DFT results

r2SCAN+rVV10 run on triclinic Cu2C4N2H4SI2 (space group P-1) finished: elastic constant (C45) = -2.8 GPa, elastic constant (C46) = 3.0 GPa, elastic constant (C56) = -0.4 GPa
DFT (r2SCAN) run on triclinic RuFe3Ca2Si4 (space group P1) finished: net moment = 0.00 μB per atom
DFT (r2SCAN) run on tetragonal MnPt4Al5 (space group P4/mmm) finished: density of states within about 0.2 eV of the Fermi level = 0.455 states/eV per atom, spin polarisation near the Fermi level = 4.45 %, largest spin moment on one atom = 2.706 μB
DFT (r2SCAN) run on monoclinic Nb2La2N5 (space group C2/m) finished: quadrupole coupling size (Nb) = 99.7 MHz, highest NQR line (Nb) = 16.4 MHz
PET-MAD-S 1.6 (machine-learned potential) run on tetragonal BiInAu2 (space group P4/mmm) finished: shear modulus (Hill average) = 11.54 GPa, Young's modulus (Hill average) = 32.94 GPa, elastic constant C11 = 91.79 GPa, elastic constant C12 = 84.74 GPa, elastic constant C13 = 46.10 GPa, elastic constant C33 = 137.3 GPa
DFT (r2SCAN) run on tetragonal SnAl2ZnN4 (space group I-4) finished: energy of formation = -0.85 eV per atom
DFT (r2SCAN) run on orthorhombic Al3Cu7Ag2 (space group Imm2), neutral Al vacancy (VAl) (next to 2 Ag and 10 Cu), 36-atom supercell, elemental reference states finished: defect formation energy = 1.73 eV
DFT (r2SCAN) run on monoclinic Ru2Ca2Ge2C (space group C2/m) finished: wavelength (dip in reflectance) = 600 nm, reflectance (dip in reflectance) = 42 %
DFT (r2SCAN) run on orthorhombic RhCo2YSi2 (space group Imma) finished: plasma frequency = 2.73 eV, rms Fermi velocity = 4.58 ×10⁵ m/s, resistivity times mean free path = 32.5 ×10⁻¹⁶ Ω m², lowest plasma frequency = 1.87 eV, highest plasma frequency = 3.75 eV, resistivity times mean free path along best axis = 19.8 ×10⁻¹⁶ Ω m²
MACE-MPA-0 (machine-learned potential) run on tetragonal MnMo2 (space group I4/mmm) (remark: not the ground state) finished: volume = 14.6 Å³ per atom
DFT (r2SCAN) run on MoNiPd4 (space group P2/m) finished: absorption of a small sphere in water (400 to 700 nm) = 10 μm²/μm³, absorption of a small sphere in water (700 to 1350 nm) = 2.7 μm²/μm³
DFT (r2SCAN) run on MnP-type PdSi, dilute-limit Ga incorporation (remark: it replaces Si) finished: heat of solution at saturation = -0.18 eV, change of volume = 1.0 Å³ per solute atom
DFT (r2SCAN) run on Mg2Hf2AsP3 (space group Pm), at 3 GPa finished: longest distance from Mg to its first shell of neighbours = 2.683 Å, change in volume = -3.018 %
r2SCAN+rVV10 run on Cd3In4Cl10 (space group I4/mmm) finished: electrons per atom (filled shells, Cd 4d) = 10, band centre from the valence band top (filled shells, Cd 4d) = -7.43 eV, electrons per atom (filled shells, In 5s) = 2.0, band centre from the valence band top (filled shells, In 5s) = -1.89 eV, electrons per atom (filled shells, In 5p) = 0.7, electrons per atom (filled shells, Cl 3p) = 5.6
r2SCAN with HSE06 band edges run on tetragonal PdB2O4 (space group I-42d), substitutional S on the O site (SO), 16e site at (0.07, 0.66, 0.25), most favorable growth conditions for the defect finished: formation energy with Fermi level at valence band top (charge +1) = 3.32 eV, formation energy with Fermi level at valence band top (charge 0) = 4.36 eV
mBEEF run on tetragonal Ir3Ca2As4 (space group P4mm) finished: density of states within about 0.2 eV of the Fermi level = 0.344 states/eV per atom
r2SCAN + spin-orbit coupling run on monoclinic Sn2Rb2CsF7 (space group C2/m) finished: valence spin splitting = 0.00 meV, valence spin splitting coefficient α = 0.00 eV Å, conduction spin splitting = 0.00 meV, conduction spin splitting coefficient α = 0.00 eV Å
DFT (r2SCAN) run on TiPdAuGa (space group F-43m) finished: calculated band gap = 0.00 eV
DFT (r2SCAN) run on orthorhombic GaCaAs (space group Cmcm) finished: bulk modulus = 57 GPa
DFT (r2SCAN) run on orthorhombic InAgCa (space group Pnma) finished: states at the Fermi level per eV per atom of its element (Ca 3d) = 0.32, states at the Fermi level per eV per atom of its element (Ag 4d) = 0.041, states at the Fermi level per eV per atom of its element (In 5s) = 0.035, states at the Fermi level per eV per atom of its element (In 5p) = 0.55
G₀W₀@r2SCAN, before the exciton run on orthorhombic YLuO3 (space group Pnma) finished: calculated band gap by G0W0, before the exciton = 6.70 eV
r2SCAN+U run on KBa2CoO4 (space group I4/mmm) finished: quadrupole coupling size (Ba) = 23.2 MHz, highest NQR line (Ba) = 11.6 MHz, field gradient Vzz (Co) = 18.5 ×10²¹ V/m², field gradient's asymmetry (Co) = 0.00, quadrupole coupling size (Co) = 187 MHz, highest NQR line (Co) = 40.2 MHz
r2SCAN+rVV10 run on LiHgPS4 (space group I-4) finished: energy of formation = -0.64 eV per atom
DFT (r2SCAN) run on tetragonal Ga4Rh5Co (space group P4/mmm) finished: field gradient Vzz (Co) = -7.36 ×10²¹ V/m², field gradient's asymmetry (Co) = 0.00, quadrupole coupling size (Co) = 74.8 MHz, highest NQR line (Co) = 16.0 MHz